Calculated properties

| crystal | symmetry | theory | result |
|---|---|---|---|
| SrPd2As2 | I4/mmm | r²SCAN | Sr 4d partial density of states at the Fermi level per eV per Sr atom 0.22; Pd 4d partial density of states at the Fermi level per eV per Pd atom 0.28; As 4s partial density of states at the Fermi level per eV per As atom 0.043; As 4p partial density of states at the Fermi level per eV per As atom 0.45 |
| TiTa2Nb2 | C2/m | r²SCAN | Ti 3d partial density of states at the Fermi level per eV per Ti atom 1.61; Ta 5d partial density of states at the Fermi level per eV per Ta atom 1.28; Nb 4d partial density of states at the Fermi level per eV per Nb atom 1.18 |
| NiRh4Pt5 | Pmmm | r²SCAN | Ni 3d partial density of states at the Fermi level per eV per Ni atom 1.34; Rh 4d partial density of states at the Fermi level per eV per Rh atom 1.72; Pt 5d partial density of states at the Fermi level per eV per Pt atom 1.06 |
| W5CrIr6 | Immm | r²SCAN | W 5d partial density of states at the Fermi level per eV per W atom 0.46; Cr 3d partial density of states at the Fermi level per eV per Cr atom 0.81; Ir 5d partial density of states at the Fermi level per eV per Ir atom 0.28 |
| Ba2Pd5As3 | Ibam | r²SCAN | Ba 5d partial density of states at the Fermi level per eV per Ba atom 0.46; Pd 4d partial density of states at the Fermi level per eV per Pd atom 0.48; As 4s partial density of states at the Fermi level per eV per As atom 0.036; As 4p partial density of states at the Fermi level per eV per As atom 0.76 |
| Rh5Al | Cmmm | r²SCAN | Rh 4d partial density of states at the Fermi level per eV per Rh atom 1.18; Al 3p partial density of states at the Fermi level per eV per Al atom 0.14 |
| ErCuGe | P63mc | r²SCAN | Er 5d partial density of states at the Fermi level per eV per Er atom 0.21; Cu 3d partial density of states at the Fermi level per eV per Cu atom 0.048; Ge 4s partial density of states at the Fermi level per eV per Ge atom 0.003; Ge 4p partial density of states at the Fermi level per eV per Ge atom 0.069 |
| Li4MnPu3Se8 | R-3m | r²SCAN | Mn 3d partial density of states at the Fermi level per eV per Mn atom 0.045; Pu 6d partial density of states at the Fermi level per eV per Pu atom 0.040; Pu 5f partial density of states at the Fermi level per eV per Pu atom 2.60; Se 4p partial density of states at the Fermi level per eV per Se atom 0.059 |
| Ca7Pt2Ag2 | Imm2 | r²SCAN | Ca 3d partial density of states at the Fermi level per eV per Ca atom 0.38; Pt 5d partial density of states at the Fermi level per eV per Pt atom 0.081; Ag 4d partial density of states at the Fermi level per eV per Ag atom 0.020 |
| Ti3Nb2Pt | Cmmm | r²SCAN | Ti 3d partial density of states at the Fermi level per eV per Ti atom 1.08; Nb 4d partial density of states at the Fermi level per eV per Nb atom 1.01; Pt 5d partial density of states at the Fermi level per eV per Pt atom 0.18 |
| Ti2AuSn | I4/mmm | r²SCAN | Ti 3d partial density of states at the Fermi level per eV per Ti atom 0.38; Au 5d partial density of states at the Fermi level per eV per Au atom 0.051; Sn 5s partial density of states at the Fermi level per eV per Sn atom 0.002; Sn 5p partial density of states at the Fermi level per eV per Sn atom 0.081 |
| V5MoCr6 | Cmmm | r²SCAN | V 3d partial density of states at the Fermi level per eV per V atom 0.93; Mo 4d partial density of states at the Fermi level per eV per Mo atom 0.42; Cr 3d partial density of states at the Fermi level per eV per Cr atom 0.60 |